1. Lu2AsTe (#194): MS0 conventional cell volume (Z = 2) 197.2 Å³
2. HfTaSeTeS2 (#6): rVV10 conventional cell volume 145.4 Å³, number of formula units Z 1
3. BAl2InN3P (#38): AM05 conventional cell volume 197.6 Å³, number of formula units Z 2
4. K2MoAgBr6 (#225): PET-OMat-S (machine-learned potential) conventional cell volume 1289 Å³, number of formula units Z 4
5. SrLaInSiO6 (#146): r2SCAN meta-GGA conventional cell volume (hexagonal axes) 354.9 Å³, number of formula units Z 3, volume per atom 11.83 Å³
6. ScAlIn2O6 (#146): GGA-PBEsol conventional cell volume (hexagonal axes) 337.1 Å³, number of formula units Z 3
7. VWMoMn (#129): MACE-MPA-0 (machine-learned potential) conventional cell volume (Z = 2) 113.9 Å³, volume per atom 14.24 Å³
8. Na2Mg5Al18O32F2 (#160): r2SCAN meta-GGA conventional cell volume (hexagonal axes, Z = 3) 1862 Å³
9. Cs2PbMnF6 (#225): r2SCAN+U conventional cell volume 761.2 Å³, number of atoms in the cell 40
10. full-Heusler Pd2HfIn: rVV10 conventional cell volume 292.5 Å³, number of atoms in the cell 16
11. alpha-quartz germanium dioxide (#154): GGA-PBEsol conventional cell volume 122.6 Å³, number of formula units Z 3
12. diamond cubic Si (Fd-3m): GFN1-xTB (tight binding) conventional cell volume 175.9 Å³, number of atoms in the cell 8, volume per atom 21.98 Å³